Calculated properties

According to r2SCAN, Ba3LaO4 in C2/m, no. 12 has a unscreened plasma energy of free electrons of 3.52 eV, a least unscreened plasma energy over polarisations of 3.37 eV, a lowest plasmon of 1.78 eV, a width of clear window above plasmon of 2.67 eV, a sunlight absorbed by an opaque piece of 56 % and a daylight through a 10 nm film of 96 %.
At the r2SCAN+SOC level, IrAgCu6 in P4/mmm shows a calculated band gap of 0.0 eV.
According to r2SCAN+rVV10, MoTaW in Fmm2, no. 42 has a volume of 16 Å³/atom.
At the PBEsol level, N6Nb3Ta2V in P-6m2, no. 187 shows a volume of 10 Å³/atom.
At the r2SCAN level, C4K3N4O2Re in P-1, no. 2 shows a hole Frohlich coupling of 19.3 and a mean longitudinal polar phonon of 28 meV.
At the r2SCAN level, the (10-11) face of O12SrW6 in R-3, no. 148 shows a surface ionization energy of 4.8 eV.
According to r2SCAN, CeEuN2 in R-3m, no. 166 has a volume of 16 Å³/atom.
At the r2SCAN + SOC level, Fe3SiV2 in P6_3/mmc, no. 194 shows an orbital moments (spins along c, V) of -0.023 μB and an orbital moments (spins along a, V) of -0.020 μB.
At the r2SCAN level, a random substitutional alloy of La3Ir0.625Ta0.375O7 in Cmcm, no. 63 shows a volume of 15 Å³/atom.
At the r2SCAN+U+rVV10 level, Co2O4Zn in Fd-3m, no. 227 shows a shear modulus of 93 GPa and a Young's modulus of 246 GPa.
At the PBEsol level, Co2Ni2GeSi in P4mm shows a bulk modulus of 204 GPa.
According to r2SCAN, Ca3Ge4Ni4 in Immm, no. 71 has a permittivity at 633 nm (ε1) of -5.1 and a permittivity at 633 nm (ε2) of 10.